DFT results

1. In4Al3P7 in R3m, neutral Al interstitial, 42-atom cell: r²SCAN largest host-atom relaxation distance 0.209 Å
2. barium bismuth oxide (BaBiO3) in #12: r²SCAN daylight transmittance of a 10 nm film 75 %, width of the hyperbolic region 1.05 eV, average interband ε₂ between 800 and 2500 nm 2.3
3. Na4F in R-3m: r2SCAN with the coupling to phonons electronic specific heat coefficient γ calculated with r2SCAN 3.65 mJ/(mol K²)
4. Au3 Ba3 Zn1 in #12: r²SCAN (remark: metallic, and in good metals electrons carry most of the heat) bulk modulus divided by modulus of rigidity 2.77, longitudinal sound velocity 2.51 km s⁻¹, shear wave velocity 1.24 km s⁻¹, average acoustic velocity 1.39 km s⁻¹, T_Debye 131 K, amorphous limit of the lattice thermal conductivity 0.28 W m-1 K-1
5. stannite CuZn2GaSe4: r²SCAN constant-volume specific heat (Cv, 298 K) 0.326 J/(g K)
6. ordered ZnS0.25Se0.5Te0.25 in #121, [001] axis strained by -3%, remaining dimensions unchanged: r²SCAN softest optical mode frequency at q = 0 (negative if unstable) 68.68 cm^-1, ε_∞ (isotropic average) 6.577, n_avg (long-wavelength limit, mean over directions) 2.565
7. Cd1 Cs1 La1 Te3 (010) in #63: r2SCAN+rVV10 surface semilocal EA 1.35 eV, surface semi-local DFT ionization potential (IP) 3.29 eV
8. K2NiF4-type C2S: PBEsol, at the ground state's structure Ce(III) 5d level depth below E_C (est.) 0.46 eV
9. Cu3 In1 O6 in #14: r²SCAN cell volume per atom 10.3 Å³ per atom
10. Ge1 Mg1 Se3 in #11: r2SCAN+rVV10 in-plane m_e* 0.24 m0, n-type DOS effective mass 0.67 m0, effective density of states for electrons at T = 300 K 1.4e+19 cm^-3, energy separation to the next conduction band 0.55 eV, m_h* 0.88 m0, in-plane effective mass of holes 0.61 m0
11. LaAu4Ge2 in P42/mnm: r²SCAN number of electrons in occupied 5d states per La atom 2.2, centroid of the occupied La 5d PDOS (E_F = 0) -2.75 eV, number of electrons in occupied 4f states per La atom 0.2, centroid of the occupied La 4f PDOS (E_F = 0) -1.98 eV, number of electrons in occupied 5d states per Au atom 9.6, centroid of the occupied Au 5d PDOS (E_F = 0) -4.76 eV
12. BaGdFe2O5 in Pmma: r2SCAN+U conduction-band effective mass along c 0.69 m0, electron effective mass along [100] 1.4 m0, electron effective mass along b 2.7 m0
13. Fe3 Pt1 Sc2 in #194: r²SCAN formation energy from the elements -0.48 eV per atom
14. Ag2 Cd1 S1 Sn1 Te3 in #8, electrons in the conduction band: r2SCAN+SOC (remark: The undoped crystal's own electrons and holes change the coefficient by 10 μV/K or more up to 10¹⁸ per cm³ at 600 K and up to 10¹⁹ at 900 K, and the second set's often at heavier doping and lower temperature too. Those values hang on the gap, and on giving electrons and holes the same relaxation time. r2SCAN usually makes a gap too narrow. HSE06 gives these bands a gap of 0.57 eV) Seebeck coefficient (1e+18 cm⁻³ doping, 600 K) -151 μV/K, Seebeck coefficient (1e+19 cm⁻³ doping, 600 K) -157 μV/K, Seebeck coefficient (1e+20 cm⁻³ doping, 600 K) -97 μV/K
15. Au1 La2 Te4 in #11: r2SCAN+rVV10 unscreened plasma frequency 3.02 eV, root-mean-square Fermi velocity 9.59 ×10⁵ m/s, ρ_0 × λ 55.8 ×10⁻¹⁶ Ω m², minimum plasma energy ħω_p 0.74 eV, largest principal value of ω_p 5.09 eV, resistivity × MFP along the best axis 21.2 ×10⁻¹⁶ Ω m²
16. Mo2 Se6 Ta1 in #12: r2SCAN+rVV10 spectral position of the reflectivity minimum 580 nm, reflectance at the local minimum of the reflection spectrum 34 %